Within derived from Berry phases for the Born charges (r²SCAN+U), TaWO$_{5}$ (space group P-1) is found to have a maximum principal value of the tungsten Born effective charge tensor of 8.85 e.

Sc$_{6}$N$_{5}$ (space group C2/m) was studied in r2SCAN (remark: metallic, and in good metals electrons carry most of the heat), where its electronic thermal conductivity LσT at 300 K (Wiedemann–Franz) equals 38 W/mK, its Pugh's ratio B/G equals 1.28, its longitudinal acoustic velocity equals 9.35 km s⁻¹, its shear wave velocity equals 5.78 km s⁻¹, its Debye velocity equals 6.38 km s⁻¹, its T$_{Debye}$ equals 817 K and its κ$_{min}$ equals 2.2 W/mK.

Within r²SCAN + spin-orbit coupling, electron transport in Sr$_{6}$CdSn(BO$_{3}$)$_{6}$ (space group R-3) is found to have a Seebeck coefficient (1e+18 cm⁻³ doping, 900 K) of -569 μV/K, a Seebeck coefficient (1e+19 cm⁻³ doping, 900 K) of -371 μV/K, a Seebeck coefficient (1e+20 cm⁻³ doping, 900 K) of -185 μV/K and a Seebeck coefficient (1e+21 cm⁻³ doping, 900 K) of -47 μV/K.

Electrons trapped by the film itself in O$_{0.6364}$La$_{0.1818}$Si$_{0.1818}$ glass was studied in HSE06 (remark: this method missed its lab check; a learned potential made the glass), where its trap level σ over sites (vertical transition -1 → 0, energies from E$_{v}$) equals 0.29 eV and its trap level σ over sites (vertical transition -2 → -1, energies from E$_{v}$) equals 1.29 eV.

Li vacancy in Li5ReO6 (space group C2/m) (site 4h at 0 0.17 0.5, in the growth that favours it most) was studied in r²SCAN with HSE06 band edges, where its energy of defect formation with the Fermi level at the gap centre equals 1.51 eV.

SrCaMgP$_{2}$ (space group Cmc2$_{1}$) (at 600 kelvin) was studied in r²SCAN+rVV10, where its lattice thermal conductivity κ$_{L}$ of an individual 100 nm crystallite along the a axis equals 1.8 W/mK, its single-grain lattice thermal conductivity κ$_{l}$ (b axis, 100 nm grain) equals 1.0 W/mK and its κ$_{L}$ along c in a single 100 nm grain equals 1.4 W/mK.

Within r2SCAN, CaGe(BO$_{3}$)$_{2}$ (space group R-3) (at 300 kelvin) is found to have a 50% quantile of the κ$_{L}$-weighted phonon frequency distribution of 97 cm-1 and a 90% quantile of the κ$_{L}$-weighted phonon frequency distribution of 217 cm-1.

LiH$_{3}$SO (space group C2/m) was studied in LDA (remark: doubtful: it includes the strain energy of another functional's geometry), where its formation enthalpy equals -1.0 eV atom⁻¹.

Within r2SCAN, betaII-lithium zinc silicate is found to have an α$_{e}$ of 1.68, a polaron binding energy E$_{pol}$ (electron) of 142 meV, an effective mass of the electron polaron of 0.63 m₀ and an average ħω_LO of 83 meV.

Within r2SCAN, the (Si$_{Y}$ + O$_{i}$) complex in cubic yttrium oxide (space group Ia-3) (remark: the host may rearrange around Si_Y–O_i(0)) is found to have a metastable (1+/0) thermodynamic transition level above the valence band edge of 1.25 eV and a metastable (0/1-) thermodynamic transition level above the valence band edge of 0.72 eV.

The (100) face of marcasite iron ditelluride (outermost layer Te, subsurface Fe, from the bulk band edges) was studied in r2SCAN, where its surface ionisation energy equals 4.9 eV.

Within r2SCAN, Rb2Sn(IO3)6 (space group R-3) is found to have an iodine electric field gradient (V$_{zz}$) of -57.1 ×10²¹ V/m², an I quadrupolar asymmetry parameter η$_{Q}$ of 0.39, an I NQCC (absolute value) of 951 MHz and a highest zero-field quadrupole resonance frequency of the I nuclei of 277 MHz.

Within r2SCAN, NbNi$_{2}$Zn (space group P4/mmm) is found to have a ħω_p (intraband, unscreened) of 5.38 eV, a smallest eigenvalue of the unscreened plasma frequency tensor of 4.69 eV, an energy of the lowest-lying plasmon of 14.55 eV, a plasmonic figure of merit −ε′/ε″ at 633 nm of 0.39, a solar absorptivity of the opaque material of 36 % and a visible light transmittance of a 10 nm film of 26 %.

Nb$_{2}$B$_{3}$ (space group Cmcm) was studied in r2SCAN, where its percentage change in lattice constant a for a volume change of 1% equals 0.37, its per cent change in b-axis length for a unit-cell volume change of 1 per cent equals 0.33 and its per cent change in c-axis length for a unit-cell volume change of 1 per cent equals 0.31.

Within r²SCAN+rVV10, Al$_{0.76}$Hf$_{0.13}$Zr$_{0.11}$O$_{x}$N$_{y}$ glass (N/(N+O) = 0.37) (remark: a learned potential made the glass) is found to have a mass per unit volume of 4.480 g/cm^3, an elastic modulus of 173.140 GPa, an average cation CN of 4.641, a bond length averaged over all bonds of 1.931 Å and a formation energy per atom of -2.562 eV atom⁻¹.

Within r2SCAN, NaSr$_{3}$NbO$_{6}$ (space group R-3c) is found to have a phonon free energy at 50 K of 53 meV per atom, a phonon free energy at 100 K of 51 meV per atom, a phonon free energy at 200 K of 39 meV per atom, a phonon free energy at 298 K of 19 meV per atom, a phonon free energy at 600 K of -82 meV per atom and a phonon free energy at 1000 K of -272 meV per atom.

YPdF$_{6}$ (space group P-1) was studied in r2SCAN, where its elastic stiffness constant C$_{24}$ equals -11.8 GPa, its elastic stiffness constant C$_{25}$ equals -4.4 GPa, its elastic stiffness constant C$_{26}$ equals -0.8 GPa, its elastic stiffness constant C$_{34}$ equals -0.4 GPa, its elastic stiffness constant C$_{35}$ equals -3.9 GPa and its elastic stiffness constant C$_{36}$ equals 0.3 GPa.

Within PBEsol, Cu$_{2}$TiS$_{3}$ (space group C2/m) (remark: doubtful: the gap is so narrow that the bands may be inverted) is found to have a hole effective mass m$_{h}$* harmonically averaged over directions of 0.652 m₀.

Measurements on MoTe2 (1T', P21/m) find an optical gap of 0.06 eV (monolayer, mechanically exfoliated, approximate, FTIR absorption). Within HSE06, β-molybdenum ditelluride is found to have a calculated electronic band gap of 0.0 eV.

Ag<sub>2</sub>BeSeSnTe<sub>3</sub> (space group P1, No. 1) was studied in r2SCAN (remark: doubtful), where its conduction-band effective mass equals 0.24 m₀.

Within r2SCAN, MgCoSn$_{4}$ (space group I4/mcm) is found to have a N(E$_{F}$) with SOC of 0.31 per eV per atom.

cubic YB$_{12}$(111) on top of rhombohedral CrCl$_{3}$(0001) was studied in r²SCAN+rVV10, where its shortest nearest-neighbour distance across the interface equals 3.16 Å.

Zr4InAlN2 (space group P-6m2) was studied in r2SCAN, where its CIELAB lightness equals 78, its CIE a* equals -2, its b* value equals -2 and its CIE 1976 a,b chroma equals 3.

Zr$_{0.57}$Al$_{0.27}$Y$_{0.16}$O$_{x}$N$_{y}$ glass (N/(N+O) = 0.1) was studied in r²SCAN+rVV10 (remark: a learned potential made the glass; this method failed its lab check; its conductivities tend to be low), where its Allen–Feldman thermal conductivity κ$_{AF}$ at T = 100 K equals 0.483 W/mK, its Allen–Feldman thermal conductivity κ$_{AF}$ at T = 150 K equals 0.695 W/mK, its Allen–Feldman thermal conductivity κ$_{AF}$ at T = 200 K equals 0.848 W/mK, its Allen–Feldman thermal conductivity κ$_{AF}$ at T = 250 K equals 0.957 W/mK, its Allen–Feldman thermal conductivity κ$_{AF}$ at T = 400 K equals 1.13 W/mK and its Allen–Feldman thermal conductivity κ$_{AF}$ at T = 500 K equals 1.18 W/mK.

In$_{3}$AlP$_{2}$As$_{2}$ (space group Fmm2) was studied in PBEsol, where its Debye temperature Θ$_{D}$ from the average sound velocity equals 293.7 K.

Within r²SCAN+rVV10, MnPS$_{4}$ (space group C2/m) is found to have a root-mean-square displacement of sulfur atoms along a at 298 K of 0.092 Å, an rms displacement of S along the b axis at 298 K of 0.077 Å and a root-mean-square displacement of sulfur along the c axis at 298 K of 0.079 Å.

Within r2SCAN, Cu$_{2}$Ge$_{2}$AsP$_{3}$ (space group C2) is found to have a density of states at the Fermi level of 0.50 per eV per atom.

Within r²SCAN+rVV10, RbK2Mg2Cl7 (space group No. 139) is found to have a formation enthalpy of -2.3 eV atom⁻¹.

Within HSE06, MgNb$_{2}$O$_{4}$ (space group P6$_{3}$/mmc) is found to have a calculated direct gap E$_{g}$^dir of 2.44 eV.

The (211) face of NiPtAl$_{2}$ (space group Fm-3m) (non-spin-polarized) was studied in r2SCAN, where its γ$_{surf}$ equals 1.7 J/m².

Within r2SCAN, the (001) surface of LaTa2Ge2 (space group I4/mmm) is found to have a meta-GGA (r2SCAN) adsorption energy for *F of -2.209 eV.

Within r2SCAN, Mg$_{2}$V$_{2}$O$_{7}$ (magnesium pyrovanadate) (space group C2/m) (remark: doubtful) is found to have a conduction-band effective mass of 2.30 m₀.